First-principles data

## LuO(OH) (R-3m)
r²SCANh results
unit-cell volume (hexagonal axes, 24 atoms): 265.2 Å³
volume per atom: 11.05 Å³

## Nb₂BN (No. 63)
r²SCAN results
unit-cell volume (16 atoms): 176.6 Å³

## CuPtPd₂ (No. 123)
N12 results
unit-cell volume: 56.44 Å³
number of atoms in the cell: 4
volume per atom: 14.11 Å³

## Ti₂HfPb₃S₉ (No. 65)
PBEsol results
unit-cell volume (Z = 2): 669.8 Å³

## MgTaOs2 (P4/mmm)
vdW-DF-cx results
unit-cell volume: 61.60 Å³
number of formula units Z: 1

## Sn₃Ca₁₂SiO₄ (No. 123)
r²SCAN results
unit-cell volume: 441.9 Å³
number of atoms in the cell: 20

## cubic SbK3 (Fm-3m)
PBE results
unit-cell volume (16 atoms): 614.5 Å³

## Ruddlesden-Popper Ba2SnO4 (I4/mmm)
PET-OMat-S (machine-learned potential) results
unit-cell volume: 239.6 Å³
number of formula units Z: 2

## SnC₉Si₂ (No. 115)
PBEsol results
unit-cell volume: 102.9 Å³
number of atoms in the cell: 12
volume per atom: 8.578 Å³

## Pt₄Co₂Cu₂Fe (No. 8)
EAM (force field) results
unit-cell volume: 226.7 Å³
number of atoms in the cell: 18

## AlBAs₂ (No. 38)
PBE+D3(BJ) results
unit-cell volume (24 atoms): 499.7 Å³

## WCl3 (R-3c)
r²SCAN results
remark: doubtful: a missing or small moment may come from starting with too little spin, or none
unit-cell volume (hexagonal axes, 24 atoms): 506.2 Å³
volume per atom: 21.09 Å³

## CsTaO3 (Pm-3m)
r²SCAN results
unit-cell volume (5 atoms): 69.43 Å³

## Mn5Al2C3 (R-3m)
PBEsol results
unit-cell volume (hexagonal axes, 30 atoms): 304.5 Å³

## Cs₂Te₃ (No. 36)
PBEsol results
unit-cell volume (Z = 4): 846.4 Å³

## TaLiAs₂ (No. 122)
r²SCAN+rVV10 results
unit-cell volume: 398.7 Å³
number of atoms in the cell: 16